Simulation summary

DFT (r2SCAN) run on rhombohedral beta-CuSCN finished: formation energy = 0.1 eV per atom
DFT (r2SCAN) run on NiFeSi2 (P2_1, no. 4) finished: volume = 11 Å³ per atom
MACE-MPA-0 (machine-learned potential) run on Zr2NbCN2 (I4mm, no. 107) (remark: without LO-TO splitting) finished: highest zone-center phonon = 518 cm⁻¹
PBE+U run on MoCrO4 (Cmmm, no. 65) finished: density = 5.39 g/cm³
r²SCANh run on CoLaO3 (R-3c, no. 167) finished: magnetic moment = 0.0 μB per atom; vs expt.: CoLaO3 (perovskite, pseudocubic): saturation moment per atom 0.7 μB (10 K, per Co, at 25 kOe in plane; epitaxial film, tensile-strained on SrTiO3/Si(100), SQUID magnetometry)
PBEsol, quasi-harmonic to first order run on YbAg2 (Imma) finished: mean linear thermal expansion at 300 K by PBEsol = 15.7 10⁻⁶/K, mean linear thermal expansion from 300 to 1000 K by PBEsol = 16.1 10⁻⁶/K, mean Grüneisen parameter at 300 K by PBEsol = 1.55, thermal pressure coefficient at 300 K by PBEsol = 3.00 MPa/K
DFT (PBE) run on Ba5B2O6Te2 (P-6m2, no. 187) finished: density = 4.24 g/cm³, energy above competing phases = 111 meV/atom, cohesive energy = 5.46 eV/atom
r²SCAN, with polar phonons by Feynman's polaron run on defect chalcopyrite Al2ZnSe4 finished: mass of the electrons' large polaron = 0.238 mₑ
PBE+D3(BJ) run on Sb2SSeTe (R3m, no. 160), free-standing 2D crystal, 2 monolayers finished: cleavage energy = 0.5 J/m²
GW (G0W0@PBE) run on Mg3NF3 (Pm-3m, no. 221), under biaxial strain of +2.4% in the (111) plane, other dimensions fixed finished: calculated band gap = 5.9 eV
PET-OMat-S (machine-learned potential) run on Ga2InPAs2 (I-4m2, no. 119) finished: elastic constant C44 = 43.47 GPa, Poisson's ratio (Hill average) = 0.262, Vickers hardness (empirical estimate) = 5.086 GPa, longitudinal speed of sound in a polycrystal = 4.620 km/s, transverse speed of sound in a polycrystal = 2.623 km/s, elastic Debye temperature = 298.6 K
hybrid DFT (HSE06) run on TiZrPb2O6 (P4mm, no. 99) finished: volume = 14 Å³ per atom
isotropic Eliashberg theory in PBEsol run on TiZrN (Cmmm, no. 65) finished: superconducting temperature by isotropic Eliashberg theory = 0.6 K
r²SCAN+rVV10 run on TlLaSe2 (R-3m) finished: bulk modulus = 41 GPa
DFT (PBEsol) run on SiTiC (Cmmm, no. 65) finished: lowest optical phonon at the zone centre (negative if imaginary) = -216.2 cm⁻¹
MACE-MPA-0 (machine-learned potential) run on Nb2TaTi (P4mm, no. 99) finished: formation energy = 0.0 eV per atom
DFT (r2SCAN) run on ZrF4 (I-42m, no. 121) finished: calculated least direct gap = 5.75 eV
DFT (PBEsol) run on Ga2AlN2P (I-4m2, no. 119) finished: volume = 14 Å³ per atom
DFT (PBEsol) run on AlRu2Ti3 (P4/mmm, no. 123) finished: formation energy = -0.6 eV per atom
DFT (r2SCAN) run on Heusler ScCu2Ga (Fm-3m) finished: bulk modulus = 119 GPa
DFT (r2SCAN) run on ZrAgCsSe3 (Cmcm, no. 63) finished: density = 5.53 g/cm³, cohesive energy = 4.06 eV/atom
hybrid DFT (HSE06) run on GaNaCs2Br6 (Fm-3m, no. 225) finished: calculated least direct gap = 2.66 eV
DFT (r2SCAN) run on MnRh2 (Pnma) finished: largest atomic moment = 3.68 μB, magnetisation = 0.00 T, size of the spin polarisation at Fermi level = 0.0 %, lead of parallel spins over the best other order = -153.1 meV per magnetic atom
DFT (PBEsol) run on ZrHf3O8 (P-42m, no. 111), ε_[001] = +1%, uniaxial finished: mean transverse strain = -0.107 %